Simulation summary

ScPdCaO4 (C2/c); r²SCAN; hole effective mass at 10 degrees from the direction perpendicular to the bc plane: 6.5 m₀; hole eff. mass (b direction): 7.8 m₀; effective mass of holes at 10° to the c-axis: 9.5 m₀
Sr8Mn3N9 (P21/c); r²SCAN; hole eff. mass (b direction): 1.4 m₀; hole effective mass at 21° from [101]: 11 m₀
Mg(NO3)2·2H2O (P21/c); r²SCAN+rVV10; hole mass parallel to the c-axis: 4.6 m₀; mh* (∥ a): 13 m₀
Sr6N3H2Cl (P-3m1); r²SCAN; ab-plane hole mass: 12 m₀